Calculated properties

Zr4Mn2In5 [P2/m]
functional: r2SCAN meta-GGA
mean Bader charge on zirconium atoms: 1.17 e
mean Bader charge on manganese atoms: -0.86 e
mean Bader charge on indium atoms: -0.59 e

film of cubic Ir (110) on hexagonal MnAs (10-11), coincidence cell 3
functional: r2SCAN+rVV10
interface separation energy: 3.46 J m⁻²
shortest film–substrate distance: 2.39 angstrom
work function difference (Ir minus MnAs): 1.70 eV

NaGd2CuS4 [Cmcm, no. 63]
functional: HSE06 hybrid DFT
computed energy band gap: 1.89 eV

TiTa2NbC4 [P4/mmm]
functional: SevenNet-l3i5 (machine-learned potential)
V/N: 11.1 Å³/atom

Sr2Al2SiO7 [P2_1, no. 4]
functional: r2SCAN meta-GGA
maximum phonon wavenumber: 1049 cm⁻¹
highest LO phonon frequency at Γ: 1049 cm⁻¹
mean phonon frequency: 433 cm⁻¹
Debye temperature from the mean phonon frequency: 830 K
largest frequency gap in the phonon band structure: 89 cm⁻¹
ZPVE: 80.5 meV/atom

CsSrAg2Te4 [I4mm, no. 107]
functional: r2SCAN+rVV10
N(E_F) including spin-orbit coupling: 0.18 per eV per atom

monoclinic ZrO2, Nb substituting for Zr neighboring H at an interstitial site
functional: r2SCAN meta-GGA
binding energy of the complex ((Nb(Zr)–H(i))[2+] from Nb(Zr)[+] + H(i)[+], > 0 is attractive): -0.11 eV
binding energy of the complex ((Nb(Zr)–H(i))[+] from Nb(Zr)[0] + H(i)[+], > 0 is attractive): 0.09 eV
binding energy of the complex ((Nb(Zr)–H(i))[0] from Nb(Zr)[+] + H(i)[-], > 0 is attractive): 0.63 eV
binding energy of the complex ((Nb(Zr)–H(i))[-] from Nb(Zr)[0] + H(i)[-], > 0 is attractive): 0.28 eV
binding energy of the complex ((Nb(Zr)–H(i))[2-] from Nb(Zr)[-] + H(i)[-], > 0 is attractive): -0.07 eV

Ge4Te9 [Pca2_1, no. 29]
functional: r2SCAN+rVV10
E above hull: 24 meV/atom
E_coh per atom: 3.00 eV/atom
density: 5.13 g/cm³
DFT+SOC formation energy: -0.017 eV/atom

LaNiRhSnSb [P4/nmm, no. 129]
functional: r2SCAN meta-GGA
absolute value of the nuclear quadrupole coupling constant of nickel: 3.76 MHz
highest Ni NQR frequency: 1.88 MHz
electric field gradient V_zz at Rh: -3.62 ×10²¹ V/m²
Rh-site field-gradient asymmetry parameter: 0.00
electric field gradient V_zz at Sn: -3.33 ×10²¹ V/m²
Sn-site field-gradient asymmetry parameter: 0.00

Mg2MnNb2O8 [C2/c, no. 15]
functional: r2SCAN+U
m_e*: 7.00 m_0

Pd8In2Se [P4/mmm, no. 123]
functional: r2SCAN meta-GGA
λ_ep: 0.20
percentage of the electron-phonon coupling constant λ from the three lowest branches: 29 %
SC transition temperature (Tc): 0.00 K
anisotropic superconducting transition temperature: 0.00 K
electronic heat capacity coefficient renormalised by electron-phonon coupling: 8.7 mJ/(K² mol of formula units)
N_↑(E_F) + N_↓(E_F): 0.28 per eV per atom

SrY2O4 [Cmcm], holes
functional: HSE06+SOC
S at carrier concentration 1e+18 cm⁻³ and T = 300 K: 700 uV/K
S at carrier concentration 1e+19 cm⁻³ and T = 300 K: 502 uV/K
S at carrier concentration 1e+20 cm⁻³ and T = 300 K: 305 uV/K
S at carrier concentration 1e+21 cm⁻³ and T = 300 K: 127 uV/K

Mg2CdTeSe2 [Cc, no. 9]
functional: TM
m_e*: 0.18 m_0

WGe2 [Pnma, no. 62]
functional: r2SCAN+SOC
remark: The undoped crystal's own electrons and holes change the coefficient by 10 μV/K or more up to 10²¹ per cm³ at 300 K, up to 10²¹ at 600 K and up to 10²¹ at 900 K, and the second set's often at heavier doping and lower temperature too. Those values hang on the overlap, and on giving electrons and holes the same relaxation time. HSE06 gives these bands no gap
S_a (undoped, 300 K): -23 uV/K
S_a (undoped, 600 K): -35 uV/K
S_a (undoped, 900 K): -43 uV/K
undoped b-axis Seebeck coefficient at 300 K: 36 uV/K
undoped b-axis Seebeck coefficient at 600 K: 56 uV/K
undoped b-axis Seebeck coefficient at 900 K: 65 uV/K

BaAl2(CO3)2(OH)4·3H2O [P-1]
functional: r2SCAN+rVV10
11 component of the elastic stiffness tensor in Voigt notation: 152 GPa
12 component of the elastic stiffness tensor in Voigt notation: 27.7 GPa
13 component of the elastic stiffness tensor in Voigt notation: 36.8 GPa
22 component of the elastic stiffness tensor in Voigt notation: 77.8 GPa
23 component of the elastic stiffness tensor in Voigt notation: 23.6 GPa
33 component of the elastic stiffness tensor in Voigt notation: 63.5 GPa

Ba5PtAg [P21/m]
functional: r2SCAN meta-GGA
net spin magnetic moment including spin–orbit interaction: 0.53 μB per formula unit

Mg4MnTe5 [I-4]
functional: r2SCAN+rVV10
AFM–PM transition temperature T_N: 3.1 K
mean-field critical temperature: 4.1 K
Curie-Weiss temperature θ_CW: -4.1 K
spin wave (SW) bandwidth W_SW: 0.42 meV
maximum spin-wave velocity: 0.32 km s⁻¹
smallest spin wave velocity: 0.20 km s⁻¹

BaZr2O5 [C2/m, no. 12], evaluated at temperature T = 300 K
functional: r2SCAN meta-GGA
κ_lat (a axis): 1.3 W m⁻¹ K⁻¹
lattice contribution to the b-axis thermal conductivity: 2.6 W m⁻¹ K⁻¹
lattice thermal conductivity along the c axis: 1.7 W m⁻¹ K⁻¹

Li2SO4·H2O [P2_1, no. 4]
functional: DFT (PBEsol)
E_f: -1.72 eV/atom
lab value: formation enthalpy = -414.8 kcal/mol for Li2SO4(H2O) (298 K)

Mg2MnO2(BO3) [Pbam, no. 55]
functional: r2SCAN+U
remark: without LO-TO splitting
highest optical phonon frequency at Γ: 1350 cm⁻¹

Tl2TiF6 [P-3m1, no. 164]
functional: r2SCAN meta-GGA
E_f: -3.00 eV/atom

LiTh2(PO4)3 [Cc, no. 9]
functional: r2SCAN meta-GGA
occupation n_6d per Th atom: 1.3
centre of gravity of the occupied Th 6d states with respect to the top of the valence band: -3.77 eV
occupation n_5f per Th atom: 0.5
centre of gravity of the occupied Th 5f states with respect to the top of the valence band: -2.45 eV
occupation n_3p per P atom: 1.0
centre of gravity of the occupied P 3p states with respect to the top of the valence band: -4.95 eV

MgZn2WN4 [I-42m, no. 121]
functional: mBJ
computed minimum direct energy gap: 3.089 eV

a-In-Hf-O (cation ratio In:Hf = 89:11)
functional: r2SCAN+rVV10
remark: a learned potential made the glass
density: 7.094 g/cm³
elastic modulus (E): 108.316 GPa
average cation coordination number: 5.689
average bond distance: 2.150 angstrom
formation energy: -2.017 eV/atom

FeNi2Ge [Fm-3m, no. 225]
functional: DFT-LDA
total magnetic moment per atom: 0.71 Bohr magnetons per atom

InAl3P2As2 [Cmm2]
functional: DFT (PBEsol)
E_f: -0.41 eV/atom

Cd3Se2S [Cc, no. 9], S interstitial, at the defect's most favorable μ limit
functional: r2SCAN+rVV10 with HSE06 band edges
formation energy at the VBM for charge state +2: 1.44 eV
formation energy at the VBM for charge state +1: 1.30 eV
formation energy at the VBM for charge state 0: 1.70 eV
formation energy at the VBM for charge state -1: 4.29 eV
formation energy at the VBM for charge state -2: 6.06 eV

CrB-type ZrPd, (010) slab, top layer Zr, then Pd
functional: r2SCAN meta-GGA
electron work function: 3.76 eV

Mn2GaB2 [Cmmm, no. 65]
functional: r2SCAN meta-GGA
largest local spin moment inside an integration sphere: 2.81 μB

Zr3Ir2AuAl3 [P-62m, no. 189], Ir-193 Mossbauer data
functional: r2SCAN meta-GGA
Ir isomer shift δ (vs. Ir metal): 1.56 mm/s

NbP2S6 [P1, no. 1]
functional: r2SCAN+rVV10
E above hull: 39 meV/atom
E_coh per atom: 4.12 eV/atom
density: 2.88 g/cm³

Al2PSb [Pmc2_1, no. 26], at a pressure of 2 GPa
functional: DFT-LDA
V/N: 23.6 Å³/atom